PBEsol gives monoclinic Na2OsRuF12 (space group C2, #5) (remark: doubtful: the run may have ended in a false, metastable or unconverged electronic or spin state) an E_form of -1.96 eV/atom.
r2SCAN+U predicts that Mn5(SO3)2(SO4)(OH)4·2H2O (space group P21/m) has a hull distance of 31 meV per atom and a theoretical density of 3.04 g/cm3.
HSE06 + spin-orbit coupling predicts that hole transport in triclinic C4H8Li2O8 (space group P-1, #2) has a Seebeck coefficient at 300 K and a carrier concentration of 1e+18 cm⁻³ of 747 μV/K, a Seebeck coefficient at 300 K and a carrier concentration of 1e+19 cm⁻³ of 549 μV/K, a Seebeck coefficient at 300 K and a carrier concentration of 1e+20 cm⁻³ of 350 μV/K and a Seebeck coefficient at 300 K and a carrier concentration of 1e+21 cm⁻³ of 145 μV/K.
LDA gives RbCdTlCl6 (space group P312) (remark: doubtful: it relaxed to a cell whose proportions differ from the given one's by over 8%) an E_form of -1.31 eV/atom.
r2SCAN gives monoclinic Sr2Pt(OH)8 (space group P2_1/c, #14) a rigidity modulus of 30.7 GPa, a modulus of elasticity of 78.7 GPa, a Poisson's coefficient ν of 0.28, a theoretical density of 4.64 g/cm3, a bulk modulus (K) of 59.1 GPa and a universal anisotropy of 0.08.
r2SCAN+rVV10 with HSE06 band edges predicts that the F_Te defect in rhombohedral Ge4Te3Se (space group R3m, #160) (optimal growth conditions for forming the defect) has an E_form (E_F at midgap) of 0.55 eV.
PBEsol predicts that hexagonal CrCo7 (space group P-6m2, #187) (remark: doubtful) has a magnetic moment per atom of 0.85 Bohr magnetons per atom.
r2SCAN gives B3N2P (space group Imm2) (+2.4% biaxial strain in the (100) plane) (remark: without LO-TO splitting) a highest optical phonon frequency at Γ of 951 cm⁻¹.
r2SCAN gives orthorhombic Ge2N3H (space group Cmc2_1, #36) a m_e* along c of 0.29 mₑ, a m_e*[010] of 0.32 mₑ and an electron effective mass m_e* along the a direction of 0.33 mₑ.
r2SCAN predicts that orthorhombic strontium dialuminate (SrAl4O7) (space group Pmn2_1, #31) has a Pugh ratio (K/G) of 1.27, a longitudinal speed of sound of 5.29 km/s, a S-wave velocity V_S of 3.28 km/s, a Debye sound velocity v_D of 3.61 km/s, a Θ_D of 454 K and a minimum lattice contribution to the thermal conductivity of 1.2 W/(m K).
r2SCAN+rVV10 predicts that Im-3m Nb(100)/P6_3/mmc ScAl3C3(10-10) has a shortest distance across the interface of 2.17 Å and an interfacial dipole of -0.174 eV.
HSE06 predicts that the Va_O defect in molybdic oxide-II (2e site (0.6, 0.25, 0.18)) (remark: further charges may be stable) has a zero-phonon line for hole capture in charge state +1 of 2.25 eV, a lattice reorganization energy λ (h⁺ capture, initial q = +1) of 0.65 eV, an average phonon energy for hole capture in charge state +1 of 95 meV, a lower-bound estimate of the Huang–Rhys parameter S for hole trapping in charge state +1 of 6.9, a classical nonradiative hole-trapping barrier (defect charge +1 before capture) of 0.98 eV and a peak emission energy E_em for hole capture at charge +1 (if radiative) of 1.60 eV.
r2SCAN and r2SCAN+rVV10 gives tetragonal AgCd2GaTe4 (space group I-42m, #121) a refractive index for light polarized perpendicular to the c axis of 2.918 and a refractive index for polarisation parallel to the c-axis of 2.913.
r2SCAN predicts that rhombohedral Cu3Co3S8 (space group R-3m, #166) has a bare conduction-electron plasma energy E_p of 2.44 eV, an unscreened plasma energy (minimum over polarisation directions) of 2.33 eV, a lowest plasmon energy of 21.51 eV, a solar absorptance of an opaque sample of 55 %, a daylight transmission at 10 nm thickness of 28 % and a spectral extent of optical hyperbolicity of 0.00 eV.
r2SCAN predicts that tetragonal LuCr4Al8 (space group I4/mmm, #139) has a magnetic moment per atom of 0.00 Bohr magnetons per atom.
HSE06 gives AgGa3As2Se2 (space group P-4m2) a volume of 24.0 Å^3/atom.